{"compound": "Cu2ZnGeTe3S", "space_group": "Cm", "system": "(10-1) surface, ending in Cu2Zn over Te and, on the other side, ending in Ge over Te2S", "method": "r2SCAN+rVV10", "surface energy γ̄ (mean of top and bottom surfaces) [J m-2]": 0.53, "mean tensile surface stress τ (in-plane average) [N/m]": 0.9}
{"compound": "hexagonal GdYH2I4", "space_group": "P-6m2, No. 187", "method": "r2SCAN+rVV10", "stiffness matrix element C11 [GPa]": 84.8, "stiffness matrix element C12 [GPa]": 21.3, "stiffness matrix element C13 [GPa]": 7.1, "stiffness matrix element C33 [GPa]": 31.2, "stiffness matrix element C44 [GPa]": 7.0}
{"compound": "monoclinic KLiRu2O8 (potassium lithium ruthenium oxide)", "space_group": "C2/m, No. 12", "method": "HSE06 hybrid DFT", "size of the largest magnetic moment inside any ruthenium atomic sphere [μB]": 0.38, "size of the largest magnetic moment inside any oxygen atomic sphere [μB]": 0.11}
{"compound": "tetragonal intermetallic ScMnIn5", "space_group": "P4/mmm, No. 123", "method": "r2SCAN with spin–orbit coupling", "Sc orbital moment for magnetization along the c axis [μB]": -0.005}
{"compound": "tetragonal AgBiMo2O8 (silver bismuth molybdenum oxide)", "space_group": "I-4m2, No. 119", "system": "free holes", "method": "HSE06 with spin–orbit coupling", "Seebeck coefficient at 300 K and a carrier concentration of 1e+18 cm⁻³ [uV/K]": 670, "Seebeck coefficient at 300 K and a carrier concentration of 1e+19 cm⁻³ [uV/K]": 472, "Seebeck coefficient at 300 K and a carrier concentration of 1e+20 cm⁻³ [uV/K]": 277, "Seebeck coefficient at 300 K and a carrier concentration of 1e+21 cm⁻³ [uV/K]": 101}
{"compound": "trigonal intermetallic SrCaAu2Zn2", "space_group": "P-3m1, No. 164", "method": "r2SCAN meta-GGA", "luminous transmittance T_lum for a 10 nm thin film [%]": 37, "bandwidth of hyperbolic dispersion [eV]": 0.00, "absorptive part ε2 of the interband dielectric function averaged from 800 to 2500 nm": 22}
{"compound": "SrAgIO6", "space_group": "P312", "method": "r2SCAN shifted to the HSE06 gap", "calculated offset of the absorption onset above the band gap [eV]": 0.31, "optical absorption edge at 10 μm⁻¹ (direct transitions only) [eV]": 2.48, "direct contribution to the absorption coefficient at 589 nm [per μm]": 0.77, "ideal solar cell efficiency for a 0.5 μm thick absorber with direct absorption only [%]": 18.2}
{"compound": "tetragonal intermetallic Pd5Pb7", "space_group": "I4mm, No. 107", "method": "HSE03", "calculated E_gap [eV]": 0.00}